Simulation summary

Within r2SCAN+rVV10, Y4PTe3 in Cmmm, no. 65 is found to have a ΔE_f of -1.7 eV/atom.